PBE predicts that Y7Sc3Ge6 (space group P-62m, hexagonal) has a mass per unit volume of 5.16 g cm⁻³, a formation energy with respect to competing phases of 45 meV atom⁻¹, a cohesive energy of 4.80 eV/atom and a density of states at the Fermi energy of 0.55 per eV per atom.
r2SCAN gives Fe3Rh (space group Pm-3m, cubic) a mass per unit volume of 8.68 g cm⁻³, a formation energy with respect to competing phases of 153 meV atom⁻¹, a cohesive energy of 4.87 eV/atom and a density of states at the Fermi energy of 1.00 per eV per atom.